First-principles data

crystal	space group	functional	formation energy relative to the convex hull [meV per atom]	cohesive energy (E_coh) [eV atom⁻¹]	density of states at the Fermi energy [per eV per atom]	bare Sommerfeld coefficient [mJ/(mol K²)]	calculated density [g/cm³]
orthorhombic Y7Co2S2	Imm2	r2SCAN	68	4.83	0.58	15.1	5.08